PBE0 run on orthorhombic Si2(CN2)N2 (No. 41) finished: volume of the conventional unit cell = 370.2 Å³, number of formula units Z = 4
PBEsol run on trigonal Ta2MoCN2 (No. 156) finished: volume of the unit cell (Z = 1) = 63.06 Å³
r2SCAN+rVV10 run on HgInSb2 (R-3m) finished: volume of the conventional unit cell (hexagonal axes, 12 atoms) = 323.4 Å³
r2SCAN+rVV10 run on tetragonal AgMg2AlTe4 (No. 121) finished: unit cell volume = 508.8 Å³, number of atoms in the cell = 16
r2SCAN+rVV10 run on monoclinic HgGeSe (No. 11) finished: volume of the unit cell (6 atoms) = 145.9 Å³
r2SCANh run on Cu16Zn8Sn7SiS32 (Cm) finished: cell volume V = 2509 Å³, number of formula units Z = 2, volume per atom = 19.60 Å³
PBEsol run on rhombohedral HfSeH2 (No. 160) finished: conventional cell volume (hexagonal axes) = 139.3 Å³, number of atoms in the cell = 12
r2SCAN0 run on KTlHgSnTe4 (I222) finished: volume of the conventional unit cell = 541.6 Å³, number of atoms in the cell = 16, volume per atom = 33.85 Å³
r2SCAN run on cubic sodium hexafluorotantalate (No. 225) finished: unit-cell volume = 576.7 Å³, number of formula units Z = 4, volume per atom = 18.02 Å³
r2SCAN+rVV10 run on TiAl3-type TaPt3 finished: conventional cell volume (Z = 2) = 123.5 Å³
r2SCAN+D4 run on tetragonal LuBa2Cu3O6 (No. 123) finished: conventional cell volume = 172.8 Å³, number of formula units Z = 1, volume per atom = 14.40 Å³
HSE06 run on orthorhombic Mn3Co3Ni2 (No. 71) (remark: doubtful: the cell isn't fully relaxed) finished: unit cell volume = 205.5 Å³, number of formula units Z = 2
r2SCAN run on monoclinic CaLa2CoNi (No. 6) finished: cell volume V (Z = 1) = 132.3 Å³
vdW-DF-C09 run on hexagonal SrCuGa (No. 194) finished: unit-cell volume (Z = 2) = 137.5 Å³, volume per atom = 22.91 Å³
PET-OMAD-S (machine-learned potential) run on rhombohedral HfZr2B6 (No. 166) finished: unit cell volume (hexagonal axes, Z = 3) = 269.2 Å³
PBEsol run on hexagonal Ti3BeC3 (No. 194) finished: cell volume V (Z = 2) = 146.3 Å³